DFT results

crystal & space group & theory & result \\
\hline
Ta4W3Mo & Pmmm & r2SCAN & EFG V$_{zz}$ (Mo) 0.81 ×10²¹ V/m²; EFG asymmetry parameter η at the Mo site 0.05; magnitude of the Mo quadrupole coupling constant 0.430 MHz; highest zero-field quadrupole resonance frequency of the Mo nuclei 0.129 MHz \\
TaNi$_4$Ga & C2/m, no. 12 & r2SCAN & EFG V$_{zz}$ (Ta) -10.2 ×10²¹ V/m²; EFG asymmetry parameter η at the Ta site 0.29; magnitude of the Ta quadrupole coupling constant 783 MHz; highest zero-field quadrupole resonance frequency of the Ta nuclei 166 MHz; EFG V$_{zz}$ (Ga) -3.05 ×10²¹ V/m²; EFG asymmetry parameter η at the Ga site 0.18 \\
Zr$_2$FePt$_3$Si$_4$ & P-4m2, no. 115 & r2SCAN & EFG V$_{zz}$ (Zr) 4.57 ×10²¹ V/m²; EFG asymmetry parameter η at the Zr site 0.24; magnitude of the Zr quadrupole coupling constant 19.4 MHz; highest zero-field quadrupole resonance frequency of the Zr nuclei 5.77 MHz; EFG V$_{zz}$ (Fe) -11.4 ×10²¹ V/m²; EFG asymmetry parameter η at the Fe site 0.05 \\
AgHgSI & P2$_1$2$_1$2$_1$, no. 19 & r²SCAN+rVV10 & EFG V$_{zz}$ (I) -14.7 ×10²¹ V/m²; EFG asymmetry parameter η at the I site 0.12; magnitude of the I quadrupole coupling constant 244 MHz; highest zero-field quadrupole resonance frequency of the I nuclei 73.1 MHz \\
Sr$_2$C$_2$I & P-1, no. 2 & r²SCAN+rVV10 & EFG V$_{zz}$ (I) -4.05 ×10²¹ V/m²; EFG asymmetry parameter η at the I site 0.99; magnitude of the I quadrupole coupling constant 67.4 MHz; highest zero-field quadrupole resonance frequency of the I nuclei 17.9 MHz \\
ScIr$_6$Si$_4$ & P-6m2, no. 187 & r2SCAN & EFG V$_{zz}$ (Sc) -2.54 ×10²¹ V/m²; EFG asymmetry parameter η at the Sc site 0.00; magnitude of the Sc quadrupole coupling constant 13.5 MHz; highest zero-field quadrupole resonance frequency of the Sc nuclei 2.89 MHz \\
Ta$_3$SI$_7$ & P3m1, no. 156 & r²SCAN+rVV10 & EFG V$_{zz}$ (Ta) -21.8 ×10²¹ V/m²; EFG asymmetry parameter η at the Ta site 0.03; magnitude of the Ta quadrupole coupling constant 1674 MHz; highest zero-field quadrupole resonance frequency of the Ta nuclei 359 MHz; EFG V$_{zz}$ (S) -1.77 ×10²¹ V/m²; EFG asymmetry parameter η at the S site 0.00 \\
Sr(NO3)2 & Pa-3 & r2SCAN & EFG V$_{zz}$ (Sr) -2.38 ×10²¹ V/m²; EFG asymmetry parameter η at the Sr site 0.00; magnitude of the Sr quadrupole coupling constant 17.6 MHz; highest zero-field quadrupole resonance frequency of the Sr nuclei 2.93 MHz; EFG V$_{zz}$ (N) -0.45 ×10²¹ V/m²; EFG asymmetry parameter η at the N site 0.00 \\
Ag$_2$Au$_3$Zn$_2$ & Immm, no. 71 & r2SCAN & EFG V$_{zz}$ (Ag) -3.66 ×10²¹ V/m²; EFG V$_{zz}$ (Zn) -4.38 ×10²¹ V/m²; EFG asymmetry parameter η at the Zn site 0.38; magnitude of the Zn quadrupole coupling constant 12.9 MHz; highest zero-field quadrupole resonance frequency of the Zn nuclei 3.77 MHz \\
SrAm$_2$(PO$_4$)$_2$ & R-3m, no. 166 & r2SCAN & EFG V$_{zz}$ (Sr) -10.2 ×10²¹ V/m²; EFG asymmetry parameter η at the Sr site 0.00; magnitude of the Sr quadrupole coupling constant 75.1 MHz; highest zero-field quadrupole resonance frequency of the Sr nuclei 12.5 MHz; EFG V$_{zz}$ (P) -1.03 ×10²¹ V/m²; EFG asymmetry parameter η at the P site 0.00 \\
TbTaO4 & P2/c & r2SCAN & EFG V$_{zz}$ (Ta) -29.7 ×10²¹ V/m²; EFG asymmetry parameter η at the Ta site 0.23; magnitude of the Ta quadrupole coupling constant 2279 MHz; highest zero-field quadrupole resonance frequency of the Ta nuclei 486 MHz \\
Ce2NpZrN6 & P21/c & r2SCAN & EFG V$_{zz}$ (Zr) 4.84 ×10²¹ V/m²; EFG asymmetry parameter η at the Zr site 0.88; magnitude of the Zr quadrupole coupling constant 20.6 MHz; highest zero-field quadrupole resonance frequency of the Zr nuclei 5.55 MHz \\
CdGaBO$_4$ & I-4, no. 82 & r2SCAN & EFG V$_{zz}$ (Cd) 10.9 ×10²¹ V/m²; EFG asymmetry parameter η at the Cd site 0.00; EFG V$_{zz}$ (Ga) 3.04 ×10²¹ V/m²; EFG asymmetry parameter η at the Ga site 0.00; magnitude of the Ga quadrupole coupling constant 12.6 MHz; highest zero-field quadrupole resonance frequency of the Ga nuclei 6.29 MHz \\
Sr$_2$In$_3$ & Cmce, no. 64 & r2SCAN & EFG V$_{zz}$ (Sr) -1.34 ×10²¹ V/m²; EFG asymmetry parameter η at the Sr site 0.13; magnitude of the Sr quadrupole coupling constant 9.85 MHz; highest zero-field quadrupole resonance frequency of the Sr nuclei 1.64 MHz \\
Hf$_2$Co$_2$Ni & Immm, no. 71 & r2SCAN & EFG V$_{zz}$ (Hf) -9.88 ×10²¹ V/m²; EFG asymmetry parameter η at the Hf site 0.15; magnitude of the Hf quadrupole coupling constant 805 MHz; highest zero-field quadrupole resonance frequency of the Hf nuclei 172 MHz; EFG V$_{zz}$ (Co) 1.07 ×10²¹ V/m²; EFG asymmetry parameter η at the Co site 0.43 \\
NaY(SO4)2 & P21/m & r2SCAN & EFG V$_{zz}$ (Na) -1.26 ×10²¹ V/m²; EFG asymmetry parameter η at the Na site 0.85; magnitude of the Na quadrupole coupling constant 3.18 MHz; highest zero-field quadrupole resonance frequency of the Na nuclei 1.77 MHz; EFG V$_{zz}$ (Y) 5.35 ×10²¹ V/m²; EFG asymmetry parameter η at the Y site 0.70 \\